Q: What does r2SCAN+rVV10 give for triclinic C$_6$H$_6$CdN$_{10}$O$_2$S(010) in P-1 (H termination above a half-occupied layer of H and O)?
A: The E$_{cleav}$ is 15.0 meV/Å² and the half the trace of the surface stress tensor (tensile positive) is 0.1 N/m.